Simulation summary

Within r²SCAN with HSE06 band edges, O vacancy in CaY2O4 (space group Cmcm) (site 4c at 0 0.47 0.25) (remark: further charges may be stable) is found to have an emission FWHM at 300 K for hole capture in charge state +1 of 0.61 eV.

Sr₂Au₅Al (space group I4mm) was studied in r²SCAN, where its ρλ along the worst axis equals 29.7 ×10⁻¹⁶ Ω m².

Within r²SCAN, BaIrOsO6 (space group Imma) is found to have a net magnetic moment μ of 0.00 μB per atom.

Within r²SCAN, MnRu₃ (space group Pmmn) is found to have a net magnetic moment μ of 0.00 μB per atom.

BaIn₃Bi₄ (space group C2/m) was studied in r²SCAN+rVV10, where its barium 5d density of states at the Fermi energy per eV per barium atom equals 0.24, its indium 5s density of states at the Fermi energy per eV per indium atom equals 0.13, its indium 5p density of states at the Fermi energy per eV per indium atom equals 0.23, its bismuth 6s density of states at the Fermi energy per eV per bismuth atom equals 0.041 and its bismuth 6p density of states at the Fermi energy per eV per bismuth atom equals 0.43.

a (100)-oriented La₃BN₃ surface (space group P4/mmm) was studied in GGA-PBEsol, where its E_surf equals 1.04 J/m2.

ScHf(CN2)2N (space group P-1) was studied in HSE06+D3, where its ΔH_f equals -0.96 eV atom⁻¹.

Within r²SCAN, LiHgInF₆ (space group P4₂nm) is found to have an energy separation between the two highest valence bands of 0.00 eV.